Simulation summary

Task: estimate the r2SCAN meta-GGA result for trigonal SrZnO₂ [P3₁21, no. 152].
Answer: shear modulus 32.8 GPa, Young's modulus 88.9 GPa, Poisson ratio 0.36, density 5.06 g/cm³, hydrostatic bulk modulus 102 GPa and universal anisotropy index 0.10

Task: estimate the r2SCAN with HSE06 band edges result for interstitial H in Mg3BN3 [P63/mmc] (in the growth that favours it most).
Answer: formation energy with Fermi level at valence band top (charge +1) -0.89 eV and formation energy with Fermi level at valence band top (charge -1) 3.42 eV

Task: estimate the r2SCAN+D3(BJ)-ATM result for an Au substitutional on Pd (Au_Pd) (next to 4 Pd and 8 Pt) in monoclinic IrPt₄Pd₃ [C2/m, no. 12] (1 in 12).
Answer: density of states within about 0.4 eV of the Fermi level 1.359 states/eV per atom

Task: estimate the HSE06 hybrid DFT result for monoclinic La₁₈Ni₁₂O₄₁ [Cm, no. 8].
Answer: sizes of the largest moments within atomic spheres (Ni) 1.64 μB and sizes of the largest moments within atomic spheres (O) 0.12 μB

Q: What does r2SCAN meta-GGA give for Sm2TbYN4 [P2/m]?
A: The formation energy is -1.84 eV/atom.

Task: estimate the r2SCAN+rVV10 result for orthorhombic ordered SbTe₀.₅S₂.₅ [Cmcm, no. 63].
Answer: formation energy -0.08 eV/atom

Task: estimate the r2SCAN+rVV10 result for hexagonal KAuTe [P6₃/mmc, no. 194].
Answer: interband ε2 (0.5 eV) 15, interband ε2 (0.75 eV) 8.5, interband ε2 (1 eV) 6.0, interband ε2 (1.25 eV) 4.8, interband ε2 (1.5 eV) 4.2 and interband ε2 (2 eV) 3.6

Task: estimate the r2SCAN meta-GGA result for Na3LiPt4As4S8 [P1].
Answer: distance from the electrons' edge to the other spin's 0.00 eV, electrons' distance to the next band at their edge 0.33 eV, holes' least distance to the next band, among the states near their edge 0.01 eV, hole mass in the lightest direction 0.73 mₑ, hole mass in the heaviest direction 4.36 mₑ and distance from the holes' edge to the other spin's 0.00 eV

Q: What does r2SCAN with HSE06 band edges give for interstitial H in Li4GeO4 [Cmcm] (in the growth that favours it most)?
A: The formation energy with Fermi level at valence band top (charge +1) is -1.77 eV, the formation energy with Fermi level at valence band top (charge 0) is 3.24 eV and the formation energy with Fermi level at valence band top (charge -1) is 7.07 eV.

Task: estimate the r2SCAN with HSE06's shift result for amorphous Si₀.₇₉₈N₀.₂₀₂:H (16 at.% H, 2.361 g/cc) (remark: a learned potential made the glass; this method failed a lab check: refractive index).
Answer: refractive index at 633 nm 3.642

Task: estimate the r2SCAN meta-GGA result for monoclinic YSc₅As₆ [C2/m, no. 12].
Answer: volume 21.2 Å³/atom

Task: estimate the HSE06 hybrid DFT result for Ca3MgRh4N4 [I4/mmm].
Answer: density of states within about 0.4 eV of the Fermi level 0.322 states/eV per atom, shear modulus (Hill average) 55.30 GPa, Young's modulus (Hill average) 143.2 GPa, highest zone-centre vibration of the computed cell 842.2 cm⁻¹, energy of mixing from CaRhN and MgRhN in the P4/mmm structure 46.68 meV/atom and Poisson's ratio (Hill average) 0.295

Q: What does HSE06 hybrid DFT give for the complex formed by a Zr vacancy and a F substitutional on O (V_Zr–F_O) in ordered Hf₀.₅Zr₀.₅O₂ [Pc, no. 7] (an ordered alloy) (remark: F_O–v_Zr(+1) can rearrange into a lower defect; the host may rearrange around F_O–v_Zr(+1); the host may rearrange around F_O–v_Zr(0); F_O–v_Zr can rearrange into a lower defect)?
A: The transition level above valence band (+1/0) is 1.09 eV and the transition level below conduction band (+1/0) is 4.49 eV.

Task: estimate the r2SCAN+rVV10 result for hexagonal K₂NaAs [P6₃/mmc, no. 194].
Answer: mean Bader basin volume (K) 24.8 Å³, mean Bader basin volume (Na) 13.5 Å³ and mean Bader basin volume (As) 63.6 Å³

Task: estimate the r2SCAN meta-GGA result for monoclinic TlRhF₄ [C2/c, no. 15].
Answer: hole mass (at 10° from a) 2.2 m_e, hole mass (along b) 3.1 m_e and hole mass (at 10° from the normal to the ab plane) 3.4 m_e

Task: estimate the DFT (PBEsol) result for SbAu3 [Pmmn].
Answer: bulk modulus 109 GPa